First-principles data

With PBEsol+DMFT, we obtain for Pd4GeSi in P4/mmm a largest screened d-shell local moment in the paramagnetic phase of 0.011 Bohr magnetons, a largest instantaneous d-shell moment m_inst of 0.756 Bohr magnetons and a quasi-particle mass in units of the bare band mass of 1.021.